PBEsol+DMFT run on Pd9NiSn2 (P4/mmm), Pd-site Cd (site 2 of 4), 11.1% Cd substitution finished: largest instantaneous moment of a d shell = 1.050 μB